* dysprosium gallium garnet (Ga5Dy3O12): PBE0 (remark: of the electrons alone, at long wavelengths) refr. index 1.91, optical anisotropy Δn 0.000
* copper magnesium aluminum selenide CuMg2AlSe4 (space group Pmn21): r2SCAN, of the electrons alone, at long wavelengths refr. index 2.315, optical anisotropy Δn 0.052
* monoclinic WNiO4: GGA-PBEsol (remark: of the electrons alone, at long wavelengths) refr. index 3.19, optical anisotropy Δn 0.307
* NaCl-type CaSe: r2SCAN0 (remark: of the electrons alone, at long wavelengths) refr. index 2.16, optical anisotropy Δn 0.000; vs measured: refractive index = 2.274 (B1, at 589 nm)
* NiBa3Sb2O9 (space group P63mc), on the r2SCAN structure: PBEsol+U (remark: on the structure from r²SCAN, of the electrons alone, at long wavelengths) refr. index 2.19, optical anisotropy Δn 0.0518
* calcium hafnium oxide Ca6HfO8 (space group Fm-3m): HSE06, of the electrons alone, at long wavelengths refr. index 1.792, optical anisotropy Δn 0.000
* calcium niobium oxide CaNb2O6 (space group Pbcn): r2SCAN+D3 (remark: of the electrons alone, at long wavelengths) refr. index 2.10, optical anisotropy Δn 0.117; vs measured: refractive index = 2.08 (fersmite, at 589 nm, middle principal value, natural mineral, about 6 wt% rare-earth oxides and 2 wt% TiO2)
* La2Bi2Ti3O12 (space group Aea2): r2SCANh, of the electrons alone, at long wavelengths refr. index 2.317, optical anisotropy Δn 0.064